Calculated properties

When NaSr3PbB3N6 (R-3m) is calculated with PET-OMAD-S (machine-learned potential) (remark: doubtful: the cell and its end members may not have kept one structure), the energy of mixing from NaSr4B3N6 and NaPb4B3N6 in the Im-3m structure is -11.98 meV/atom.